DFT results

Ca<sub>2</sub>NbN<sub>3</sub> (C2/c, No. 15), neutral point defect V<sub>N</sub>, site 8f at 0.14 0.44 0.06, N-rich
functional: r²SCAN
formation enthalpy: 3.35 eV

CdZnS<sub>2</sub> (F-43m, No. 216), neutral point defect S<sub>i</sub>, 32-atom cell, from the pure elements
functional: GGA-PBEsol
formation enthalpy: 1.65 eV

NbRh<sub>2</sub>Al (P4/mmm, No. 123), neutral point defect V<sub>Al</sub>, 32-atom cell, from the pure elements
functional: LDA
remark: doubtful: it includes the strain energy of another functional's geometry
formation enthalpy: 4.07 eV

Sc3RhPd2Ga3 (P-62m), neutral Pd vacancy, 27-atom cell, from the pure elements
functional: GGA-PBEsol
formation enthalpy: 2.29 eV